CuGaW2O6 (R3), (0001)-plane biaxial strain: -0.8% by PBEsol+DMFT → γ 12.79 mJ/(mol K²)
Mo2O2I7Cl (P1) by PBEsol+DMFT → γ 9.50 mJ/(mol K²)
Sc2Co2Al (Immm) by PBEsol+DMFT → γ 11.455 mJ/(mol K²)
ScTi3N4 (Pm-3m) by PBEsol+DMFT → γ 8.048 mJ/(mol K²)
(001) Co2Ge surface (P4/nmm), 5.8 Å thick film by PBEsol+DMFT → γ 29.673 mJ/(mol K²)
MnCoP4 (P2/m), lattice parameters set to MnRuP4 values by PBEsol+DMFT → γ 18.378 mJ/(mol K²)
IrRh2In4 (R-3m) by PBEsol+DMFT → γ 8.428 mJ/(mol K²)
V7Ir (I4/mmm) by PBEsol+DMFT → γ 21.936 mJ/(mol K²)
MgNi2Te3 (P6322), (0001)-plane biaxial strain: -1.6% by PBEsol+DMFT → γ 11.784 mJ/(mol K²)
HfNi4Hg (F-43m) by PBEsol+DMFT → γ 13.458 mJ/(mol K²)
CaCoNiGe2 (I-4m2) by PBEsol+DMFT → γ 14.905 mJ/(mol K²)
HfMoSi (Pnma) by PBEsol+DMFT → γ 3.579 mJ/(mol K²)
NbW3S4Se4 (P-6m2) by PBEsol+DMFT → γ 8.10 mJ/(mol K²)
Al3NiPt (P3m1) by PBEsol+DMFT → γ 2.565 mJ/(mol K²)
(010) Ti6O surface (Cmmm), 4.1 Å thick film by PBEsol+DMFT → γ 47.257 mJ/(mol K²)
Rh2Ni3, thin film exposing the (001) face, around 13 Å thick, {110} surface in the parent cubic setting by PBEsol+DMFT → γ 40.420 mJ/(mol K²)